With r²SCAN+U, we obtain for the (110) face of tetragonal LiCaUF₈ (I-4) (F-terminated, with F and F beneath, from the bulk band edges) an E_vac − E_CBM of 6.90 eV.
With PBEsol+SOC, we obtain for the (110) face of tetragonal Li₄UO₅ (I4/m) (slab thickness = 14.2 Å) an E_vac − E_CBM of 3.47 eV.